Compound & Space group & Theory & Result \\
\hline
BaZr(AsO4)2 & P-3 & r²SCAN & ∂Eg/∂p -8.2 meV/GPa; computed derivative of the band gap with respect to ln V 0.26 eV; incompressibility K 32.2 GPa \\
Hg4SiS6 & Cc & r²SCAN & ∂Eg/∂p 9.3 meV/GPa; computed derivative of the band gap with respect to ln V -0.37 eV; computed logarithmic volume derivative of the minimum direct bandgap -0.56 eV; incompressibility K 40.1 GPa \\